Computed values

crystal, space group, functional, result
HfV2O6, C2/m, r²SCAN+U, "thermal-conductivity-weighted median phonon mean free path Λ_50 at room temperature (Boltzmann transport, r2SCAN with Hubbard U) 36.7 nm; relative weight of four-phonon processes in the scattering of heat-conducting phonons at room temperature (r2SCAN+U Boltzmann transport) 8.9 %"
trigonal gallium vanadium oxide Ga4V2O9, P-3c1, r²SCAN+U, "thermal-conductivity-weighted median phonon mean free path Λ_50 at room temperature (Boltzmann transport, r2SCAN with Hubbard U) 22.1 nm; relative weight of four-phonon processes in the scattering of heat-conducting phonons at room temperature (r2SCAN+U Boltzmann transport) 4.7 %; normalised phonon thermal conductivity κ_ph/κ_ph,bulk at grain size d = 50 nm and T = 300 K (r2SCAN+U) 67.3 %"
triclinic manganese chromium oxide Mn5Cr4O12, P-1, r²SCAN+U, "thermal-conductivity-weighted median phonon mean free path Λ_50 at room temperature (Boltzmann transport, r2SCAN with Hubbard U) 97.5 nm; relative weight of four-phonon processes in the scattering of heat-conducting phonons at room temperature (r2SCAN+U Boltzmann transport) 3.2 %; gain in phonon thermal conductivity at room temperature with a single isotope per element (r2SCAN with a Hubbard U) 0.16 %"
MgVSiO4, Imma, r²SCAN+U, "thermal-conductivity-weighted median phonon mean free path Λ_50 at room temperature (Boltzmann transport, r2SCAN with Hubbard U) 65.6 nm; relative weight of four-phonon processes in the scattering of heat-conducting phonons at room temperature (r2SCAN+U Boltzmann transport) 3.0 %"